According to GGA-PBEsol, LaTiGe₂ (Cmcm) has a conventional cell volume of 336.1 Å³, a number of atoms in the cell of 16 and a volume per atom of 21.01 Å³. At the GGA-PBEsol level, RbBa2TlI6 (R3) shows a conventional cell volume (hexagonal axes) of 1532 Å³ and a number of atoms in the cell of 30. At the r²SCAN level, SmVO4 (I41/a) shows a conventional cell volume of 298.8 Å³ and a number of formula units Z of 4. According to r2SCAN+U, LiCrV₂O₇ (C2) has a conventional cell volume (22 atoms) of 258.1 Å³. According to rev-vdW-DF2, LiB₃N₃I (P3) has a conventional cell volume (Z = 1) of 119.0 Å³. According to HSE, lithium calcium germanate (I-42m) has a conventional cell volume of 174.2 Å³, a number of atoms in the cell of 16 and a volume per atom of 10.89 Å³. At the HSE level, ZnIn₂GeO₆ (R3) shows a conventional cell volume (hexagonal axes) of 332.7 Å³ and a number of formula units Z of 3. At the r²SCAN level, bismuth niobate (I4₁/a) shows a conventional cell volume (Z = 4) of 321.6 Å³. At the r²SCAN level, tetragonal PdO (P42/mmc) shows a conventional cell volume (Z = 2) of 50.15 Å³. At the r²SCAN level, LaCuNb₂O₇Br (P4/mmm) shows a conventional cell volume of 177.1 Å³, a number of formula units Z of 1 and a volume per atom of 14.76 Å³. At the r²SCAN level, V₄AlMo₃ (Fmmm) shows a conventional cell volume of 458.3 Å³, a number of atoms in the cell of 32 and a volume per atom of 14.32 Å³. According to SevenNet-l3i5 (machine-learned potential), Pb₄SnS₃Te₂ (I4mm) has a conventional cell volume of 605.4 Å³ and a number of atoms in the cell of 20. At the r²SCAN level, EuMg₂ (P6₃/mmc) shows a conventional cell volume (12 atoms) of 350.2 Å³ and a volume per atom of 29.18 Å³. At the LDA level, BeMg3STe3 (R3m) shows a conventional cell volume (hexagonal axes, Z = 3) of 641.5 Å³ and a volume per atom of 26.73 Å³. According to r2SCAN+rVV10, C₂₂H₈F₁₄N₂O₄ (P-1) has a conventional cell volume (Z = 1) of 498.5 Å³. At the r²SCAN level, CaGaSb₂ (Pmc2₁) shows a conventional cell volume of 2123 Å³, a number of formula units Z of 18 and a volume per atom of 29.49 Å³.